Computed values

Q: What does r2SCAN meta-GGA give for GaSrZn₃ in I4mm, no. 107 ((110)-plane biaxial strain: -0.75%)?
A: The average volume per atom is 20 Å³ per atom.

Q: What does r2SCAN meta-GGA give for Nb12MoW3 in I4/mmm (+0.5% biaxial strain in the (001) plane)?
A: The average volume per atom is 17 Å³ per atom.

Task: estimate the GGA-PBEsol result for Li5BrI4 in I4/mmm.
Answer: average volume per atom 25 Å³ per atom

Task: estimate the DFT-LDA result for Al₃AsP₂ in I-4m2, no. 119.
Answer: average volume per atom 21 Å³ per atom